{"formula": "Zn2RhZr", "sg": "Pmmn, no. 59", "xc": "r2SCAN", "states at the Fermi level [per eV per atom]": 0.40}
{"formula": "Sn2IrLa", "sg": "Immm, no. 71", "xc": "r2SCAN", "wavelength (dip in reflectance) [nm]": 670, "reflectance (dip in reflectance) [%]": 42}
{"formula": "Al2Sr2Ge3", "sg": "C2/m, no. 12", "xc": "r2SCAN", "mean Bader charge (Sr) [e]": 1.38, "mean Bader charge (Al) [e]": 1.59, "mean Bader charge (Ge) [e]": -1.98}
{"formula": "RuZr3", "sg": "P4/mmm, no. 123", "xc": "r2SCAN", "energy of formation [eV/atom]": -0.32}
{"formula": "Cr4Cu3O12", "sg": "Im-3, no. 204", "xc": "r2SCAN+U", "mean Bader basin volume (Cu) [Å³]": 8.3, "mean Bader basin volume (Cr) [Å³]": 6.8, "mean Bader basin volume (O) [Å³]": 10.8}
{"formula": "WIn2O6", "sg": "P42/mnm, no. 136", "case": "at 600 K", "xc": "r2SCAN", "lattice thermal conductivity [W/(m K)]": 5.6, "isotopically pure lattice thermal conductivity [W/(m K)]": 5.6, "lattice thermal conductivity in 100 nm grains [W/(m K)]": 4.3, "lattice thermal diffusivity [mm²/s]": 1.8, "isochoric heat capacity [MJ/(m³ K)]": 3.11, "heat capacity weighted anharmonic linewidth percent of frequency": 5.3}
{"formula": "Sn(101) contact to PbI2 monolayer", "xc": "r2SCAN+rVV10", "unrelaxed work of separation [J/m²]": 0.231, "spacing [Å]": 3.516, "work function of the contact [eV]": 4.152, "change of vacuum level on adding the sheet [eV]": -0.098}
{"formula": "FeCuYSrO5", "sg": "P4/nmm, no. 129", "xc": "r2SCAN+U", "largest atomic moment [μB]": 3.67, "magnetisation [T]": 0.00, "lead of parallel spins over the best other order [meV per magnetic atom]": -13}
{"formula": "BaSr2P2O8", "sg": "R-3m, no. 166", "case": "p-type transport", "xc": "r2SCAN+SOC", "Seebeck coefficient at 900 K (doping 1e+18 per cm³) [μV/K]": 867, "Seebeck coefficient at 900 K (doping 1e+19 per cm³) [μV/K]": 669, "Seebeck coefficient at 900 K (doping 1e+20 per cm³) [μV/K]": 470, "Seebeck coefficient at 900 K (doping 1e+21 per cm³) [μV/K]": 271}
{"formula": "Ba3As2", "sg": "P-3m1", "xc": "PBEsol", "remark": "doubtful", "lattice constant c [Å]": 6.881}
{"formula": "Sr2VMoO6", "sg": "Cmmm", "xc": "r2SCAN+U", "electron mass (along a) [m_e]": 0.48, "electron mass (along b) [m_e]": 6.8, "electron mass (along c) [m_e]": 14}
{"formula": "BiKRbF6", "sg": "P-31c, no. 163", "xc": "r2SCAN shifted to the HSE06 gap", "refractive index at long wavelengths": 1.47, "electronic permittivity": 2.17, "refractive index at 589 nm": 1.49, "birefringence at long wavelengths": 0.022}
{"formula": "NiZr2As", "sg": "Amm2, no. 38", "xc": "r2SCAN", "mean Bader charge (Zr) [e]": 1.42, "mean Bader charge (Ni) [e]": -1.24, "mean Bader charge (As) [e]": -1.59}
{"formula": "Ta3TiVN5", "sg": "P3m1", "xc": "LDA", "density of states within about 0.2 eV of the Fermi level [states/eV per atom]": 0.306}
{"formula": "FeRh2In", "sg": "P4/mmm", "case": "-4.5% uniaxial strain along [100], other dimensions held", "xc": "HSE06", "density of states within about 0.2 eV of the Fermi level [states/eV per atom]": 0.226, "spin polarisation near the Fermi level [%]": 15.05, "largest spin moment on one atom [μB]": 3.716, "energy relative to the unstrained cell [meV/atom]": 31.33, "uniaxial stress, positive in tension [GPa]": -15.38}
{"formula": "PbO2 (lead dioxide)", "sg": "Pnma, no. 62", "case": "free carriers (electrons)", "xc": "HSE06+SOC", "Seebeck coefficient at 900 K (doping 1e+18 per cm³) [μV/K]": -214, "Seebeck coefficient at 900 K (doping 1e+19 per cm³) [μV/K]": -179, "Seebeck coefficient at 900 K (doping 1e+20 per cm³) [μV/K]": -66}